Formula  Symmetry  Theory  Result
B19 WIr  Pmma  HSE06  volume of the conventional unit cell (Z = 2) 58.86 Å³
CoPt3Si4  Pm, monoclinic  AM05  volume of the conventional unit cell 111.5 Å³; number of formula units Z 1
CuBe4CoO6  P63/mmc, hexagonal  r2SCAN+U  volume of the conventional unit cell (Z = 2) 187.2 Å³; volume per atom 7.800 Å³
wurtzite ZnS  P63mc  PBE  volume of the conventional unit cell (4 atoms) 80.81 Å³
Sr4CaAg  P4/mmm, tetragonal  r2SCAN  volume of the conventional unit cell (6 atoms) 267.4 Å³
cesium tetraiodoaluminate  I-4, tetragonal  r2SCAN+rVV10  volume of the conventional unit cell 521.0 Å³; number of atoms in the cell 12
rock-salt cesium chloride  -  r2SCAN+D3(BJ)  volume of the conventional unit cell (Z = 4) 334.4 Å³; volume per atom 41.79 Å³
CuNi2Se3  P21/m  r2SCAN+rVV10  volume of the conventional unit cell (Z = 2) 212.8 Å³
ordered CuIn0.5Al0.5SeS  C2, monoclinic  r2SCAN  volume of the conventional unit cell 340.5 Å³; number of atoms in the cell 16
pilsenite (Bi4Te3)  -  MACE-MPA-0 (machine-learned potential)  volume of the conventional unit cell (hexagonal axes, 21 atoms) 764.6 Å³
chromium niobate  I41md, tetragonal  r2SCAN+rVV10  volume of the conventional unit cell 258.7 Å³; number of atoms in the cell 24; volume per atom 10.78 Å³
Cd5SeTe4  I4/mmm, tetragonal  PBEsol  volume of the conventional unit cell 523.3 Å³; number of formula units Z 2
copper(I) bromide  P63/mmc, hexagonal  HSE06+D3  volume of the conventional unit cell (Z = 2) 89.88 Å³
BaLaAg2O4  P4/mmm, tetragonal  r2SCAN  volume of the conventional unit cell 128.1 Å³; number of atoms in the cell 8
nickel niobate  P42/mnm, tetragonal  HSE06  volume of the conventional unit cell (18 atoms) 202.3 Å³
AuIrO4  P42/m, tetragonal  r2SCAN  volume of the conventional unit cell (Z = 4) 365.3 Å³
Ga5PBi3Sb  R3m, rhombohedral  PET-OMAD-S (machine-learned potential)  volume of the conventional unit cell (hexagonal axes) 855.4 Å³; number of formula units Z 3
ordered Hf0.5Zr0.5O2  Pban, orthorhombic  PBE  volume of the conventional unit cell 137.3 Å³; number of atoms in the cell 12
K2HfH4F2  Amm2  r2SCAN  volume of the conventional unit cell (18 atoms) 226.1 Å³
La(SeO4)Cl  C2/m  r2SCAN  volume of the conventional unit cell (Z = 4) 509.9 Å³; volume per atom 18.21 Å³
Mg2NiRh2PdZn2  P-4m2, tetragonal  r2SCAN  volume of the conventional unit cell (Z = 1) 109.7 Å³
α′-CoFe  -  LDA  volume of the conventional unit cell (Z = 1) 21.24 Å³
Nb2Co3Rh3  Fmmm, orthorhombic  HSE06  volume of the conventional unit cell 415.2 Å³; number of formula units Z 4
CuYO2  C2/m, monoclinic  MACE-MPA-0 (machine-learned potential)  volume of the conventional unit cell (Z = 2) 127.3 Å³; volume per atom 15.91 Å³
alpha-SnS  Pnma  vdW-DF-cx  volume of the conventional unit cell (Z = 4) 194.6 Å³
Mg4In5Sn2  P2/m  r2SCAN  volume of the conventional unit cell (Z = 1) 265.3 Å³
LiGaGe  F-43m, cubic  SCAN  volume of the conventional unit cell 212.0 Å³; number of atoms in the cell 12
Th3W4N12  Im-3, cubic  r2SCAN  volume of the conventional unit cell (Z = 2) 493.6 Å³
H4CuO2Cl2  Pmna  r2SCAN+D3(BJ)  volume of the conventional unit cell 212.1 Å³; number of formula units Z 2
CdHgTe2  R3m  Stillinger-Weber (force field)  volume of the conventional unit cell (hexagonal axes) 406.1 Å³; number of atoms in the cell 12
HfTaC2  I41/amd, tetragonal  r2SCAN  volume of the conventional unit cell (Z = 4) 187.4 Å³
YScIr2  Cmmm, orthorhombic  r2SCAN  volume of the conventional unit cell (Z = 2) 146.2 Å³; volume per atom 18.28 Å³